Simulation summary

## Na2SrO2 in P-3m1, Y substitutional on Sr (YSr), 1 in every 6 substituted
HSE results
substitutional energy: -0.14 eV